crystal	symmetry	case	theory	remark	result
Ca2CrTaO6	C2/m	Ni substituting for Cr, 1 in 4	r2SCAN	not the ground state	lattice parameter a 9.414 Å; cell length b 5.465 Å; unit-cell parameter c 5.471 Å; average bond length at the dopant site (6 nearest neighbors) 2.009 Å; relative variation of the volume per atom -0.267 %
CaSn(BO3)2	R-3	N on O's site, in the growth that favours it most	r²SCAN with HSE06 band edges	-	defect formation energy at mid-gap 2.94 eV
Os2Pr3O10	C2/m, #12	-	r2SCAN	-	volume per atom 12.9 Å3/atom
Pd6NbTe	P4/mmm, #123	-	r2SCAN	-	calculated Eg^SOC 0.00 eV
CH3NH3AsO2·H2O	P21, #4	-	HSE06	-	high-frequency dielectric constant 2.52; optical index n 1.59; optical anisotropy Δn 0.103; normal-incidence reflectance below the band gap 0.051; electronic dipole polarizability 10.3 Å³ per formula unit
Ag2Sr2SeSF2	P4mm, #99	-	HSE06	-	calculated minimum direct band gap 2.15 eV; calculated Eg^SOC 2.10 eV
ZnCo3Mg2	R-3m, #166	-	r2SCAN	-	volume per atom 13.8 Å3/atom
A15 AuV3	Pm-3n, #223	-	r2SCAN	-	phonon contribution to the Helmholtz free energy (T = 50 K) 33 meV per atom; phonon contribution to the Helmholtz free energy (T = 100 K) 30 meV per atom; phonon contribution to the Helmholtz free energy (T = 200 K) 13 meV per atom; phonon contribution to the Helmholtz free energy (T = 298 K) -15 meV per atom; phonon contribution to the Helmholtz free energy (T = 600 K) -142 meV per atom; phonon contribution to the Helmholtz free energy (T = 1000 K) -370 meV per atom